Calculated properties

According to OFR2, Al2W5 (R-3m) has a unit cell volume (hexagonal axes) of 324.0 Å³ and a number of formula units Z of 3.
At the DFT-r2SCAN level, F₃O₃Ta₂ (Pm3̄m) shows a cell volume V of 494.4 Å³, a number of formula units Z of 4 and a volume per atom of 15.45 Å³.
At the DFT-r2SCAN level, N₃PrW (R3c) shows a volume of the unit cell (hexagonal axes) of 384.6 Å³ and a number of formula units Z of 6.
According to r2SCAN+rVV10, BiIn₃Mg (P1̄) has a conventional cell volume of 262.4 Å³ and a number of formula units Z of 2.